{"formula": "SZO", "sg": "Cmcm", "xc": "rigid-ion Morse (force field)", "cell volume [Å³]": 563.0, "number of formula units Z": 8}
{"formula": "PbGaF5", "sg": "C2/c", "xc": "PBEsol", "cell volume V (28 atoms) [Å³]": 447.5}
{"formula": "YSb4Te7", "sg": "P-3m1", "xc": "r²SCAN+rVV10", "unit cell volume [Å³]": 394.0, "number of atoms in the cell": 12}
{"formula": "Na3AgO2", "sg": "Ibam", "xc": "HSE06", "cell volume V [Å³]": 351.1, "number of atoms in the cell": 24}
{"formula": "YPd2Al3", "sg": "P6/mmm", "xc": "r²SCAN+SOC", "volume of the conventional unit cell [Å³]": 104.6, "number of formula units Z": 1, "volume per atom [Å³]": 17.44}
{"formula": "Sn2BiTaO6", "sg": "Pmm2", "xc": "SevenNet-0 (machine-learned potential)", "volume of the conventional unit cell (10 atoms) [Å³]": 168.7}
{"formula": "CaMgGeO4", "sg": "Pnma", "xc": "r²SCAN+rVV10", "cell volume [Å³]": 354.5, "number of formula units Z": 4}
{"formula": "Co4NiPt4", "sg": "Cmcm", "xc": "r2SCAN", "unit cell volume (36 atoms) [Å³]": 472.7}
{"formula": "MnFeNi6", "sg": "P4/mmm", "xc": "PBEsol", "unit cell volume (8 atoms) [Å³]": 85.76}
{"formula": "magnesium antimonate", "sg": "P-31m", "xc": "MS-PBEl", "cell volume V [Å³]": 108.5, "number of atoms in the cell": 9}
{"formula": "Y6Cu2Ag", "sg": "Immm", "xc": "r²SCAN+rVV10", "volume of the unit cell [Å³]": 917.6, "number of formula units Z": 4, "volume per atom [Å³]": 25.49}
{"formula": "La3Cd2Sn2", "sg": "Immm", "xc": "PBEsol", "volume of the conventional unit cell [Å³]": 413.9, "number of atoms in the cell": 14}
{"formula": "o-silicon phosphide", "xc": "SevenNet-0+D3(BJ) (machine-learned potential)", "unit cell volume (Z = 24) [Å³]": 934.6}
{"formula": "cesium nitrate", "sg": "R32", "xc": "vdW-DF-cx", "volume of the conventional unit cell (hexagonal axes, 15 atoms) [Å³]": 327.5}
{"formula": "α-sodium antimony disulfide", "xc": "r2SCAN", "unit cell volume [Å³]": 389.8, "number of formula units Z": 4}
{"formula": "Sc2ZrN2S2", "sg": "P-6m2", "xc": "PBE", "unit-cell volume [Å³]": 120.0, "number of atoms in the cell": 7}